According to r²SCAN+rVV10, Ge$_5$Li$_{12}$Mg$_4$Pd$_5$Te$_3$ (R3m) has a conventional cell volume (hexagonal axes, Z = 3) of 1469 Å³.
According to r²SCAN, La$_3$N$_3$P$_2$Pt$_2$ (I4/mmm) has a conventional cell volume of 343.2 Å³ and a number of formula units Z of 2.